DFT results

Formula; Symmetry; Case; Functional; Remark; Result
tetragonal Rb2PuBr6; P4/mnc, tetragonal; -; r2SCAN+rVV10; -; ΔH_f -1.84 eV atom⁻¹
Mn3NiRh4; Pmmm; -; r2SCAN; -; interband ε_2 averaged over 800–2500 nm 54
Cu2MgSiTe4; I-42m; Cu vacancy; r2SCAN+rVV10 with HSE06 band edges; -; "charge-state transition level (0/-) referenced to the VBM 0.07 eV; charge-state transition level (0/-) under the CBM 1.49 eV"
cubic TaGe; P213, cubic; -; r2SCAN-L; -; DOS near E_F (about ±0.2 eV) 0.309 states/eV per atom
monoclinic Sr2PtSbO6; C2/m, monoclinic; -; r2SCAN; -; "√⟨u_a²⟩ of Sr at 298 K 0.086 Å; √⟨u_b²⟩ of Sr at 298 K 0.093 Å; 298 K rms displacement ⟨u_c²⟩^(1/2) of strontium atoms 0.082 Å; √⟨u_a²⟩ of Pt at 298 K 0.068 Å; √⟨u_b²⟩ of Pt at 298 K 0.059 Å; 298 K rms displacement ⟨u_c²⟩^(1/2) of platinum atoms 0.060 Å"
Ga2S3(010)/hexagonal MoTe2(0001) interface; -; -; r2SCAN+rVV10; -; smallest cross-interface atomic separation 2.93 Å
HoCuO2; R-3m; -; HSE06; 4f levels left out; calculated minimum direct energy gap 4.01 eV
AgZnAsS3; Cc; neutral As vacancy, As-rich; r2SCAN; -; "unrelaxed defect formation energy 3.60 eV; net moment change 1 μ_B"
orthorhombic WCoNi; Imm2, orthorhombic; -; r2SCAN; -; calculated band-gap energy 0.00 eV
Cs4Re2O9; P21; -; r2SCAN; -; calculated minimum direct energy gap 1.74 eV
Hf6Rh5Pd; Immm; -; r2SCAN; -; "volume-normalized absorption cross section of a small nanosphere in water (400–700 nm) 23 μm²/μm³; volume-normalized absorption cross section of a small nanosphere in water (700–1350 nm) 5.4 μm²/μm³"
orthorhombic NbV3Mn4; Pmmm, orthorhombic; -; r2SCAN; -; magnetic moment 0.22 μB/atom